DFT results

Sn5SSe2Te2 (space group R3m); PET-OMat-S (machine-learned potential); cell volume V (hexagonal axes): 879.0 Å³; number of formula units Z: 3
Zr3AlC2 MAX phase (space group #194); revPBE; cell volume V (Z = 2): 194.5 Å³
Hf1 P1 Ti1 (space group #189); rMS-RPBEl; cell volume V: 144.0 Å³; number of atoms in the cell: 9
chalcopyrite MgSiAs2 (space group I-42d); GGA-PBE; cell volume V: 385.3 Å³; number of formula units Z: 4
Nb2 Ni1 Ru6 Ta3 (space group #99); r²SCAN; cell volume V: 182.8 Å³; number of atoms in the cell: 12
Ag4 Au2 Nb1 S1 Se7 Ta1 (space group #6); GGA-PBEsol; cell volume V: 441.1 Å³; number of formula units Z: 1
TmAgS2 (space group I41md); r²SCAN; cell volume V: 340.0 Å³; number of formula units Z: 4
La4 O18 Rh1 Si5 (space group #1); r²SCAN; cell volume V (28 atoms): 396.2 Å³
Ni1 Se4 Y5 (space group #87); GGA-PBEsol; cell volume V: 456.0 Å³; number of atoms in the cell: 20
MgTiZn3 (space group P-1); r²SCAN; cell volume V: 158.0 Å³; number of formula units Z: 2
In3GaAlP5 (space group R3m); LDA; cell volume V (hexagonal axes): 683.6 Å³; number of formula units Z: 3; volume per atom: 22.79 Å³
Ba2 O6 Se1 Sr1 (space group #225); r²SCAN; cell volume V (40 atoms): 590.0 Å³; volume per atom: 14.75 Å³
Ho5 Ir3 (space group #193); r²SCAN; cell volume V: 361.4 Å³; number of atoms in the cell: 16; volume per atom: 22.59 Å³
ScInN2 (space group P4/nmm); GGA-PBEsol; cell volume V: 94.96 Å³; number of atoms in the cell: 8
Cs2 O6 Os1 Sr1 (space group #225); HSEsol; cell volume V: 649.5 Å³; number of formula units Z: 4
Pb3SSe2 (space group C2/m); r²SCAN; cell volume V (Z = 4): 684.3 Å³
Ag3 Ga1 Y1 (space group #59); r²SCAN; cell volume V (10 atoms): 196.0 Å³
spinel Ni2GeO4; WC; cell volume V: 554.0 Å³; number of formula units Z: 8
Ba23 Cu1 O48 Re1 W7 (space group #216); r2SCANh; cell volume V: 5440 Å³; number of formula units Z: 4; volume per atom: 17.00 Å³
Al4 Au2 Ga6 Pt3 (space group #139); r²SCAN; cell volume V (Z = 2): 534.6 Å³; volume per atom: 17.82 Å³
Sr3TeO6 (space group P-1); HSE06; cell volume V (Z = 8): 1155 Å³
Ge9 Si1 (space group #82); HSE06; cell volume V: 451.9 Å³; number of formula units Z: 2
Cl4 Na1 O1 V1 (space group #5); HSE06+D3(BJ); cell volume V (14 atoms): 289.9 Å³; volume per atom: 20.71 Å³
Sr4As2BrI (space group R-3m); mBEEF; cell volume V (hexagonal axes): 854.1 Å³; number of formula units Z: 3
Ti6C (space group Cmmm); GGA-PBEsol; cell volume V (Z = 2): 211.5 Å³
ordered In0.75Al0.25P (space group #38); MACE-MPA-0+D3(BJ) (machine-learned potential); cell volume V (16 atoms): 389.8 Å³
Cr1 F8 V1 (space group #12); r2SCAN+U+rVV10; cell volume V: 557.6 Å³; number of atoms in the cell: 40; volume per atom: 13.94 Å³
TlAgMgSe2 (space group Cmme); r2SCAN+rVV10; cell volume V (Z = 4): 525.4 Å³
Li16Cu32GaGe3Si12 (space group Im-3m); GGA-PBEsol; cell volume V: 1489 Å³; number of formula units Z: 2
C1 Mo2 (space group #166); r²SCAN; cell volume V (hexagonal axes, Z = 3): 111.3 Å³
Li11 N5 Sr2 (space group #65); r²SCAN; cell volume V (Z = 2): 480.2 Å³
Co1 Nd2 O4 (space group #139); SevenNet-0 (machine-learned potential); cell volume V (14 atoms): 196.4 Å³